First-principles data

r2SCAN+rVV10 gives Ca3La3Pt4 in R-3 a mean linear thermal expansion coefficient at 300 K within the full quasi-harmonic approximation (r2SCAN) of 12.9 ×10⁻⁶ K⁻¹ and a degree of cancellation of the positive thermal expansivity contribution by negative-γ phonon modes at T = 300 K (r2SCAN meta-GGA) of 0.00 %.

r2SCAN meta-GGA gives TiVCrAl in F-43m a mean linear thermal expansion coefficient at 300 K within the full quasi-harmonic approximation (r2SCAN) of 9.1 ×10⁻⁶ K⁻¹ and a degree of cancellation of the positive thermal expansivity contribution by negative-γ phonon modes at T = 300 K (r2SCAN meta-GGA) of 0.00 %.